{"formula": "VNiPt", "sg": "Imm2", "xc": "r2SCAN", "resistivity times mean free path along worst axis [×10⁻¹⁶ Ω m²]": 26.2}
{"formula": "rhombohedral Ca-Mg-Au-Ga compound CaMg2Au2Ga2", "sg": "No. 166", "xc": "r2SCAN", "resistivity times mean free path along worst axis [×10⁻¹⁶ Ω m²]": 16.1}
{"formula": "Y2AgC", "sg": "P21/m", "xc": "r2SCAN", "resistivity times mean free path along worst axis [×10⁻¹⁶ Ω m²]": 32.3, "spin polarisation of current [%]": 27}
{"formula": "InSn3Bi", "sg": "Pnma", "xc": "r2SCAN+rVV10", "resistivity times mean free path along worst axis [×10⁻¹⁶ Ω m²]": 18.5}
{"formula": "Ba2LaYSe4", "sg": "P2/m", "xc": "r2SCAN+rVV10", "resistivity times mean free path along worst axis [×10⁻¹⁶ Ω m²]": 23.3}
{"formula": "monoclinic Sc-Ga-Al compound ScGa6Al2", "sg": "No. 14", "xc": "r2SCAN", "resistivity times mean free path along worst axis [×10⁻¹⁶ Ω m²]": 19.2}
{"formula": "tetragonal Mn-Ir-Zn compound Mn2Ir9Zn", "sg": "No. 123", "xc": "r2SCAN", "resistivity times mean free path along worst axis [×10⁻¹⁶ Ω m²]": 10.8}
{"formula": "monoclinic AgBi2PuO8 (silver bismuth plutonium oxide)", "sg": "No. 12", "xc": "r2SCAN", "resistivity times mean free path along worst axis [×10⁻¹⁶ Ω m²]": 474}
{"formula": "orthorhombic Ag-Zn compound Ag3Zn", "sg": "No. 59", "xc": "r2SCAN", "resistivity times mean free path along worst axis [×10⁻¹⁶ Ω m²]": 11.6}
{"formula": "hexagonal Zr6CuP2 (zirconium copper phosphide)", "sg": "No. 189", "xc": "r2SCAN", "resistivity times mean free path along worst axis [×10⁻¹⁶ Ω m²]": 25.8}
{"formula": "tetragonal Y-Ag-Zn-Ga compound Y2AgZn4Ga3", "sg": "No. 115", "xc": "r2SCAN", "resistivity times mean free path along worst axis [×10⁻¹⁶ Ω m²]": 18.4}
{"formula": "monoclinic La-Ru-Cu-Zn compound La2RuCuZn", "sg": "No. 11", "xc": "r2SCAN", "resistivity times mean free path along worst axis [×10⁻¹⁶ Ω m²]": 41.2}
{"formula": "tetragonal Ba-Zn-Ga compound BaZnGa6", "sg": "No. 123", "xc": "r2SCAN", "resistivity times mean free path along worst axis [×10⁻¹⁶ Ω m²]": 31.6}
{"formula": "tetragonal YB2C", "sg": "No. 135", "xc": "r2SCAN", "resistivity times mean free path along worst axis [×10⁻¹⁶ Ω m²]": 64.6}
{"formula": "monoclinic NbTeSe2", "sg": "No. 10", "xc": "r2SCAN+rVV10", "resistivity times mean free path along worst axis [×10⁻¹⁶ Ω m²]": 85.1}
{"formula": "MnNiSb2", "sg": "P-3m1", "xc": "r2SCAN", "resistivity times mean free path along worst axis [×10⁻¹⁶ Ω m²]": 17.0}
{"formula": "orthorhombic Cr-Rh-Pt compound Cr2RhPt", "sg": "No. 25", "xc": "r2SCAN", "resistivity times mean free path along worst axis [×10⁻¹⁶ Ω m²]": 13.4}
{"formula": "rhombohedral Y-Sc-Zn compound Y3ScZn8", "sg": "No. 160", "xc": "r2SCAN", "resistivity times mean free path along worst axis [×10⁻¹⁶ Ω m²]": 18.7}
{"formula": "orthorhombic Mn3RuN (manganese ruthenium nitride)", "sg": "No. 47", "xc": "r2SCAN", "resistivity times mean free path along worst axis [×10⁻¹⁶ Ω m²]": 35.6}
{"formula": "tetragonal Sc-Ta-Ru compound ScTaRu2", "sg": "No. 123", "xc": "r2SCAN", "resistivity times mean free path along worst axis [×10⁻¹⁶ Ω m²]": 30.0}
{"formula": "orthorhombic Ti-Fe-Zn compound Ti6FeZn5", "sg": "No. 71", "xc": "r2SCAN", "resistivity times mean free path along worst axis [×10⁻¹⁶ Ω m²]": 47.8}
{"formula": "Nb4C3S", "sg": "P63/mmc", "xc": "r2SCAN", "resistivity times mean free path along worst axis [×10⁻¹⁶ Ω m²]": 27.1}
{"formula": "Y3Mg2AgAu3", "sg": "Amm2", "xc": "r2SCAN", "resistivity times mean free path along worst axis [×10⁻¹⁶ Ω m²]": 20.6}
{"formula": "tetragonal Ni-Zn-Ga compound Ni12ZnGa3", "sg": "No. 123", "xc": "r2SCAN", "resistivity times mean free path along worst axis [×10⁻¹⁶ Ω m²]": 17.1, "spin polarisation of current [%]": 16}
{"formula": "tetragonal Hf-Fe-Ag compound Hf5Fe4Ag", "sg": "No. 123", "xc": "r2SCAN", "resistivity times mean free path along worst axis [×10⁻¹⁶ Ω m²]": 49.5}
{"formula": "orthorhombic Ti-V-Mo compound TiV2Mo2", "sg": "No. 63", "xc": "r2SCAN", "resistivity times mean free path along worst axis [×10⁻¹⁶ Ω m²]": 12.6, "spin polarisation of current [%]": 3}
{"formula": "Sc3PdZn2", "sg": "P-3m1", "xc": "r2SCAN", "resistivity times mean free path along worst axis [×10⁻¹⁶ Ω m²]": 14.4}
{"formula": "monoclinic AgSnTe3 (silver tin telluride)", "sg": "No. 12", "xc": "r2SCAN+rVV10", "resistivity times mean free path along worst axis [×10⁻¹⁶ Ω m²]": 294}
{"formula": "monoclinic Zr-Pd compound Zr3Pd7", "sg": "No. 12", "xc": "r2SCAN", "resistivity times mean free path along worst axis [×10⁻¹⁶ Ω m²]": 70.1}
{"formula": "Ni2RhGe", "sg": "P21", "xc": "r2SCAN", "resistivity times mean free path along worst axis [×10⁻¹⁶ Ω m²]": 18.2}
{"formula": "Ti4Zn5Ga", "sg": "C2/m", "xc": "r2SCAN", "resistivity times mean free path along worst axis [×10⁻¹⁶ Ω m²]": 41.5}
{"formula": "monoclinic YMgRhSi2 (yttrium magnesium rhodium silicide)", "sg": "No. 12", "xc": "r2SCAN", "resistivity times mean free path along worst axis [×10⁻¹⁶ Ω m²]": 49.2}